{"compound": "Ga2TeSeCl2", "space_group": "P21", "system": "gap: HSE06, wavelength: 193, period: 100, width: 30, height: 150", "method": "r2SCAN with the gap of HSE06, with independent particles", "film's refractive index n at 193 nm": 2.36, "film's extinction coefficient k at 193 nm": 1.60}
{"compound": "As2O2S", "space_group": "Pc, #7", "system": "gap: HSE06, wavelength: 193, period: 100, width: 30, height: 150", "method": "r2SCAN+rVV10 with the gap of HSE06, with independent particles", "film's refractive index n at 193 nm": 2.05, "film's extinction coefficient k at 193 nm": 1.22}